{"compound": "I6InRb2Ti", "space_group": "P-1", "method": "r²SCAN+U+rVV10", "hull distance [meV per atom]": 43, "density [g/cc]": 4.30, "ΔHf (incl. SOC) [eV/atom]": -1.121}
{"compound": "InS3Y", "space_group": "P2_1/m", "method": "r²SCAN+rVV10", "elastic tensor component C44 [GPa]": 22.4, "elastic tensor component C55 [GPa]": 12.2, "elastic tensor component C66 [GPa]": 12.1, "elastic tensor component C15 [GPa]": 1.1, "elastic tensor component C25 [GPa]": 3.8, "elastic tensor component C35 [GPa]": 3.0}
{"compound": "Rb2S4Zn3", "space_group": "Ibam", "method": "r²SCAN shifted to the HSE06 gap", "n∞": 2.09, "high-frequency relative permittivity": 4.37, "n at 589 nm": 2.16, "birefringence in the long-wavelength limit": 0.058, "birefringence at 589 nm": 0.067, "Vd": 21}
{"compound": "P63/mcm Zr5Al3C(10-10) on I-42d AgAlS2(101)", "method": "r²SCAN+rVV10", "remark": "this method failed a lab check: work of separation", "separation work [J/m²]": 2.14}
{"compound": "ordered Mg0.5Zn0.5Se", "space_group": "I-42d", "system": "Ni replacing Mg (Ni_Mg)", "method": "r²SCAN+rVV10 with HSE06 band edges", "number of unpaired spins in charge state +1": 3, "number of unpaired spins in charge state 0": 2, "number of unpaired spins in charge state -1": 1}
{"compound": "Al0.892Ga0.108P", "space_group": "F-43m", "system": "random alloy", "method": "HSE06", "calculated band gap with SOC [eV]": 2.26, "calculated bandgap bowing coefficient b [eV]": 0.07}
{"compound": "ordered Ag2Ga2.5Al0.5", "space_group": "P2/m", "method": "r²SCAN", "400–700 nm absorption cross section per volume of a sphere in water in the small-particle limit [μm²/μm³]": 8.2, "700–1350 nm absorption cross section per volume of a sphere in water in the small-particle limit [μm²/μm³]": 2.0}
{"compound": "Cd3HgSSe3", "space_group": "Pm", "method": "HSE06", "harmonic average of the effective mass of holes over crystal directions [m0]": 0.273, "E_mix (ref. Cd4SSe3 and Hg4SSe3, both Pm) [meV per atom]": 5.575}
{"compound": "AlCaGaZn2", "space_group": "Imm2", "method": "r²SCAN", "DOS at the Fermi level [per eV per atom]": 0.35}
{"compound": "Se5Te", "space_group": "C2", "method": "HSE06+SOC", "Seebeck coefficient along the most conductive principal axis at 900 K without doping [μV/K]": 90}
{"compound": "Pt31RhS32", "space_group": "Immm", "method": "r²SCAN", "cell volume per atom [Å³ per atom]": 19}
{"compound": "Mg2CdZnS4", "space_group": "R3m", "method": "PET-OMAD-S (machine-learned potential)", "lowest ω_opt(Γ) (< 0 if imaginary) [cm⁻¹]": 73.70, "lattice thermal conductivity (κxx + κyy + κzz)/3 at 300 K [W/(m K)]": 1.424, "lattice thermal conductivity perpendicular to the c axis at 300 K [W/(m K)]": 1.528, "κL along the c axis at 300 K [W/(m K)]": 1.216, "direction-averaged lattice contribution to the thermal conductivity at 300 K with every element isotopically pure [W/(m K)]": 1.428}
{"compound": "In2Mg2Se5", "space_group": "P-3m1", "system": "vanadium replacing Mg", "method": "r²SCAN+rVV10 with HSE06 band edges", "transition level ε(+1/+2) measured from the VBM [eV]": 0.22, "transition level ε(+1/+2) measured down from the CBM [eV]": 1.22, "transition level ε(0/+1) measured from the VBM [eV]": 1.02, "donor ionization energy (0/+1) [eV]": 0.43}
{"compound": "Ni2Pd4P3", "space_group": "Amm2", "method": "r²SCAN", "R(450 nm) [%]": 44, "R(550 nm) [%]": 49, "R(633 nm) [%]": 53, "R(650 nm) [%]": 53}
{"compound": "MnMoP", "space_group": "Pnma", "method": "r²SCAN", "net magnetic moment μ [μB/atom]": 0.0}
{"compound": "GaLaO4Sr", "space_group": "I4mm", "system": "Ga vacancy (V_Ga)", "method": "r²SCAN with HSE06 band edges", "number of unpaired spins in charge state -2": 1, "number of unpaired spins in charge state -3": 0.00}